Computed values

* Rb2Zn2AsP [P-6m2, no. 187], O incorporated on the As sublattice (O_{As}), defect formation energy minimized over growth conditions: r²SCAN+rVV10 with HSE06 band edges (remark: further charges may be stable) formation energy with Fermi level in mid gap 2.46 eV
* KPO3NH3 [P21/c]: r2SCAN elastic constant (C11) 69.5 GPa, elastic constant (C12) 23.9 GPa, elastic constant (C13) 26.7 GPa, elastic constant (C22) 37.4 GPa, elastic constant (C23) 24.2 GPa, elastic constant (C33) 54.3 GPa
* V2Se3SH2 [Pm, no. 6]: r²SCAN+D3(BJ) density 5.349 g/cm³, mean distance to the nearest neighbour 2.154 Å, lattice constant a 5.558 Å, lattice constant b 3.210 Å, lattice constant c 6.744 Å, β of the conventional cell 105.8 °
* Mn4SiO4(TeO3)Cl2 [P21/m]: r²SCAN+U+rVV10 energy above hull 0.0 meV/atom, density 4.22 g/cm³, formation energy with spin-orbit coupling -2.039 eV/atom
* Rb2Cr2TiTe6 [C2/m]: HSE06 calculated least direct gap 0.60 eV
* selenium monosulfide [P1, no. 1], under 6 GPa: HSEsol calculated smallest direct gap 1.893 eV
* calcium yttrium copper selenide (CaYCuSe3) [Cmcm, no. 63], holes in the valence band: r²SCAN + SOC highest power factor over relaxation time (300 K) 6.6 ×10¹⁰ W/(m K² s), highest power factor over relaxation time (600 K) 19 ×10¹⁰ W/(m K² s), highest power factor over relaxation time (900 K) 30 ×10¹⁰ W/(m K² s)
* Ti4STe7 [P3m1, no. 156]: rVV10 density 5.643 g/cm³, mean distance to the nearest neighbour 2.763 Å, lattice constant a 3.751 Å, lattice constant c 26.97 Å, mean distance from the Ti site to its 6 nearest neighbours 2.780 Å
* La3Sb2Se [P-3m1]: r²SCAN+rVV10 field gradient Vzz (Sb) 1.25 ×10²¹ V/m², field gradient's asymmetry (Sb) 0.00, quadrupole coupling size (Sb) 16.4 MHz, highest NQR line (Sb) 4.93 MHz, field gradient Vzz (Se) -2.86 ×10²¹ V/m², field gradient's asymmetry (Se) 0.00
* ScZrGe [P4/nmm]: r2SCAN states at the Fermi level 0.58 per eV per atom
* La6As2TeSe3 [C2/m]: r²SCAN+rVV10 reflectance (450 nm) 24 %, reflectance (550 nm) 20 %, reflectance (633 nm) 11 %, reflectance (650 nm) 10 %
* indium tin telluride (In2SnTe5) [P1, no. 1]: PBEsol volume 37.5 Å³/atom
* Nb5Cr4 [I4/mmm]: SevenNet-0 (machine-learned potential) energy of formation 0.13 eV/atom
* vanadium carbide (V3C) [P6322, no. 182]: r2SCAN volume 11.7 Å³/atom
* strontium calcium fluoride (SrCaF2) [R-3m, no. 166]: r2SCAN energy of formation -3.11 eV/atom
* Ni3Sb2S2 [I213, no. 199]: r2SCAN mean Bader basin volume (Ni) 12.0 Å³, mean Bader basin volume (Sb) 22.7 Å³, mean Bader basin volume (S) 19.5 Å³
* Eu(H2SO4)2(HSO4)2 [P-1]: HSE06 calculated least direct gap 3.75 eV
* Si2SnGe [Cc, no. 9], -1% uniaxial strain parallel to [001]: GFN1-xTB (tight binding) (remark: without LO-TO splitting) top optical phonon 482 cm-1
* MnTcO3 [Pnma]: r2SCAN volume 10.6 Å³/atom
* silver chromium nickel telluride (AgCr4NiTe8) [F-43m, no. 216]: PBEsol+DMFT largest lasting moment of a d shell in the paramagnet 3.234 μB, largest instantaneous moment of a d shell 3.468 μB
* rhombohedral perovskite LAO, (10-11) face, outermost layer half a plane of LaO, subsurface O: r2SCAN filled surface states above valence top 0.30 eV, tensile surface stress averaged over directions 0.4 N/m
* vanadium hafnium tantalum silicide (VHf2TaSi4) [Pmmm, no. 47]: PBEsol density of states within about 0.2 eV of the Fermi level 0.515 states/eV per atom
* Ba6CuIn2N [C2/m]: r2SCAN plasma frequency 1.82 eV, rms Fermi velocity 2.94 ×10⁵ m/s, resistivity times mean free path 46.6 ×10⁻¹⁶ Ω m², lowest plasma frequency 1.66 eV, highest plasma frequency 1.90 eV, resistivity times mean free path along best axis 42.2 ×10⁻¹⁶ Ω m²
* ferroelectric lithium niobate, Co incorporated on the Li sublattice (Co_{Li}): DD-RSH-CAM (remark: further charges may be stable) transition level above valence band (+1/0) 5.16 eV, transition level below conduction band (+1/0) 1.04 eV